Compound & Space group & Method & Result \\
\hline
CaNi2GeSi & I4mm & DFT (r2SCAN) & number of 3p electrons per silicon atom in filled states 3.3; occupied Si 3p band center relative to the Fermi level -3.45 eV \\
Cs$_4$HI$_2$Br & P2/m & r2SCAN+rVV10 & number of 5p electrons per cesium atom in filled states 6.0; occupied Cs 5p band center relative to the valence band maximum -8.14 eV; number of 1s electrons per hydrogen atom in filled states 1.6; occupied H 1s band center relative to the valence band maximum -0.08 eV; number of 5p electrons per iodine atom in filled states 5.7; occupied I 5p band center relative to the valence band maximum -1.58 eV \\
K$_2$LiGaAs$_2$ & Cmce & DFT (r2SCAN) & number of 3p electrons per potassium atom in filled states 6.0; occupied K 3p band center relative to the valence band maximum -14.66 eV; number of 4s electrons per gallium atom in filled states 1.1; occupied Ga 4s band center relative to the valence band maximum -6.48 eV; number of 4p electrons per gallium atom in filled states 2.0; number of 4s electrons per arsenic atom in filled states 1.6 \\
SrCuP & P6$_3$/mmc & DFT (r2SCAN) & number of 3d electrons per copper atom in filled states 9.8; occupied Cu 3d band center relative to the Fermi level -3.51 eV; number of 3p electrons per phosphorus atom in filled states 4.7; occupied P 3p band center relative to the Fermi level -3.32 eV \\
Ti$_3$NbIr$_2$ & Cmmm & DFT (r2SCAN) & number of 3d electrons per titanium atom in filled states 2.8; occupied Ti 3d band center relative to the Fermi level -2.30 eV; number of 4d electrons per niobium atom in filled states 4.6; occupied Nb 4d band center relative to the Fermi level -1.76 eV; number of 5d electrons per iridium atom in filled states 7.9; occupied Ir 5d band center relative to the Fermi level -3.68 eV \\
Fr$_2$RbLuF$_6$ & Fm-3m & DFT (r2SCAN) & number of 2p electrons per fluorine atom in filled states 5.7; occupied F 2p band center relative to the valence band maximum -1.88 eV \\
KCu$_2$InF$_8$ & I422 & r2SCAN+U & number of 3p electrons per potassium atom in filled states 6.0; occupied K 3p band center relative to the valence band maximum -9.09 eV; number of 3d electrons per copper atom in filled states 9.1; occupied Cu 3d band center relative to the valence band maximum -2.22 eV; number of 5s electrons per indium atom in filled states 0.4; occupied In 5s band center relative to the valence band maximum -4.97 eV \\
Zn$_3$Ni$_2$Mn$_4$O$_{12}$ & C2/c & r2SCAN+U & number of 3d electrons per zinc atom in filled states 9.9; occupied Zn 3d band center relative to the valence band maximum -5.68 eV; number of 3d electrons per nickel atom in filled states 8.2; occupied Ni 3d band center relative to the valence band maximum -3.18 eV; number of 3d electrons per manganese atom in filled states 4.8; occupied Mn 3d band center relative to the valence band maximum -4.58 eV \\
K$_2$CmCl$_5$ & Pnma & r2SCAN+rVV10 & number of 3p electrons per potassium atom in filled states 6.0; occupied K 3p band center relative to the valence band maximum -11.13 eV; Cm 6d orbital occupancy per atom 1.7; Cm 5f orbital occupancy per atom 7.1; centre of the filled Cm 5f band with respect to the valence band maximum -1.14 eV; number of 3p electrons per chlorine atom in filled states 5.5 \\
BiCrO4 & Cmmm & r2SCAN+U & number of 2p electrons per oxygen atom in filled states 5.0; occupied O 2p band center relative to the valence band maximum -3.46 eV \\
Sr2Pd4Si3 & Cmce & DFT (r2SCAN) & number of 4d electrons per palladium atom in filled states 9.4; occupied Pd 4d band center relative to the Fermi level -3.65 eV; number of 3p electrons per silicon atom in filled states 3.1; occupied Si 3p band center relative to the Fermi level -3.30 eV \\
ScSn$_5$ & Cmmm & DFT (r2SCAN) & number of 3d electrons per scandium atom in filled states 1.9; occupied Sc 3d band center relative to the Fermi level -1.82 eV; number of 5s electrons per tin atom in filled states 1.6; occupied Sn 5s band center relative to the Fermi level -6.75 eV; number of 5p electrons per tin atom in filled states 2.5; occupied Sn 5p band center relative to the Fermi level -3.23 eV \\
PdCuAuGa & Pmmm & DFT (r2SCAN) & number of 4d electrons per palladium atom in filled states 9.4; occupied Pd 4d band center relative to the Fermi level -3.44 eV; number of 3d electrons per copper atom in filled states 9.8; occupied Cu 3d band center relative to the Fermi level -2.84 eV; number of 5d electrons per gold atom in filled states 9.6; occupied Au 5d band center relative to the Fermi level -5.40 eV \\
C$_{13}$H$_{19}$ClINO & P-1 & r2SCAN+rVV10 & number of 2p electrons per carbon atom in filled states 2.8; occupied C 2p band center relative to the valence band maximum -5.30 eV; number of 1s electrons per hydrogen atom in filled states 0.6; occupied H 1s band center relative to the valence band maximum -5.57 eV; number of 2p electrons per oxygen atom in filled states 4.5; occupied O 2p band center relative to the valence band maximum -4.20 eV \\
C15H12N4O2 & P-1 & r2SCAN+rVV10 & number of 2p electrons per nitrogen atom in filled states 3.6; occupied N 2p band center relative to the valence band maximum -4.71 eV \\
Mg2GaVN4 & Pmn21 & DFT (r2SCAN) & number of 2p electrons per nitrogen atom in filled states 4.4; occupied N 2p band center relative to the valence band maximum -2.08 eV \\
BaPdPtGa$_2$ & I-4m2 & DFT (r2SCAN) & number of 5p electrons per barium atom in filled states 5.9; occupied Ba 5p band center relative to the Fermi level -13.58 eV; number of 4d electrons per palladium atom in filled states 9.3; occupied Pd 4d band center relative to the Fermi level -3.31 eV; number of 5d electrons per platinum atom in filled states 9.0; occupied Pt 5d band center relative to the Fermi level -3.44 eV \\
TlTaSBr4 & C2 & r2SCAN+rVV10 & number of 4p electrons per bromine atom in filled states 5.3; occupied Br 4p band center relative to the valence band maximum -1.89 eV \\
Sr$_4$WN$_4$Cl$_2$ & P2$_1$/m & DFT (r2SCAN) & number of 5d electrons per tungsten atom in filled states 3.6; occupied W 5d band center relative to the valence band maximum -3.02 eV; number of 2p electrons per nitrogen atom in filled states 4.4; occupied N 2p band center relative to the valence band maximum -1.60 eV; number of 3p electrons per chlorine atom in filled states 5.8; occupied Cl 3p band center relative to the valence band maximum -4.30 eV \\
Bi$_{14}$Mo$_5$O$_{36}$ & C2 & DFT (r2SCAN) & number of 2p electrons per oxygen atom in filled states 4.9; occupied O 2p band center relative to the valence band maximum -2.52 eV \\
La$_2$YPt$_4$Ge$_3$ & P-4m2 & DFT (r2SCAN) & number of 5d electrons per platinum atom in filled states 9.0; occupied Pt 5d band center relative to the Fermi level -3.72 eV; number of 4s electrons per germanium atom in filled states 1.4; occupied Ge 4s band center relative to the Fermi level -9.15 eV; number of 4p electrons per germanium atom in filled states 2.9; occupied Ge 4p band center relative to the Fermi level -3.50 eV \\
La$_6$PtSe$_5$ & C2/m & r2SCAN+rVV10 & number of 4p electrons per selenium atom in filled states 4.5; occupied Se 4p band center relative to the Fermi level -4.21 eV \\
Hg$_3$PF$_6$ & P-31m & DFT (r2SCAN) & number of 5d electrons per mercury atom in filled states 10; occupied Hg 5d band center relative to the Fermi level -6.98 eV; number of 3p electrons per phosphorus atom in filled states 0.8; occupied P 3p band center relative to the Fermi level -8.55 eV; number of 2p electrons per fluorine atom in filled states 5.6; occupied F 2p band center relative to the Fermi level -5.41 eV \\
La$_4$GeBiN & Cmcm & r2SCAN+rVV10 & number of 2p electrons per nitrogen atom in filled states 3.8; occupied N 2p band center relative to the Fermi level -3.33 eV \\
Mn$_3$PaSe$_6$ & R3 & DFT (r2SCAN) & number of 3d electrons per manganese atom in filled states 5.3; occupied Mn 3d band center relative to the Fermi level -3.44 eV; number of 6d electrons per protactinium atom in filled states 2.7; number of 5f electrons per protactinium atom in filled states 1.7; occupied Pa 5f band center relative to the Fermi level -1.49 eV; number of 4p electrons per selenium atom in filled states 4.7 \\
ZrAg$_2$ & Cmcm & DFT (r2SCAN) & number of 4d electrons per zirconium atom in filled states 3.2; occupied Zr 4d band center relative to the Fermi level -2.18 eV; number of 4d electrons per silver atom in filled states 9.7; occupied Ag 4d band center relative to the Fermi level -5.52 eV \\
CsRb$_2$NpF$_8$ & I-4m2 & r2SCAN+U & number of 5p electrons per cesium atom in filled states 5.9; occupied Cs 5p band center relative to the valence band maximum -5.11 eV; number of 4p electrons per rubidium atom in filled states 6.0; occupied Rb 4p band center relative to the valence band maximum -7.82 eV; number of 6d electrons per neptunium atom in filled states 1.2; occupied Np 6d band center relative to the valence band maximum -3.44 eV \\
CaGa$_2$VO$_6$ & C2/c & r2SCAN+U & number of 4s electrons per gallium atom in filled states 0.5; occupied Ga 4s band center relative to the valence band maximum -7.14 eV; number of 4p electrons per gallium atom in filled states 0.7; occupied Ga 4p band center relative to the valence band maximum -5.00 eV; number of 3d electrons per vanadium atom in filled states 3.0; occupied V 3d band center relative to the valence band maximum -3.75 eV \\
Mo2MnB2 & P4/mbm & DFT (r2SCAN) & number of 4d electrons per molybdenum atom in filled states 5.2; occupied Mo 4d band center relative to the Fermi level -3.46 eV; number of 3d electrons per manganese atom in filled states 5.6; occupied Mn 3d band center relative to the Fermi level -2.72 eV; number of 2p electrons per boron atom in filled states 2.5; occupied B 2p band center relative to the Fermi level -4.62 eV \\
La$_2$MgNiO$_6$ & C2/m & r2SCAN+U & number of 5d electrons per lanthanum atom in filled states 1.1; occupied La 5d band center relative to the valence band maximum -2.31 eV; number of 4f electrons per lanthanum atom in filled states 0.2; occupied La 4f band center relative to the valence band maximum -1.44 eV; number of 3d electrons per nickel atom in filled states 7.9; occupied Ni 3d band center relative to the valence band maximum -3.70 eV \\
YPd$_4$CuIn$_2$ & R-3m & DFT (r2SCAN) & number of 5s electrons per indium atom in filled states 1.1; occupied In 5s band center relative to the Fermi level -6.25 eV; number of 5p electrons per indium atom in filled states 2.2; occupied In 5p band center relative to the Fermi level -3.13 eV \\
RbCuPuTe$_3$ & Cmcm & r2SCAN+rVV10 & number of 4p electrons per rubidium atom in filled states 6.0; occupied Rb 4p band center relative to the valence band maximum -11.17 eV; number of 3d electrons per copper atom in filled states 9.8; occupied Cu 3d band center relative to the valence band maximum -2.14 eV; number of 6d electrons per plutonium atom in filled states 2.5; number of 5f electrons per plutonium atom in filled states 5.2 \\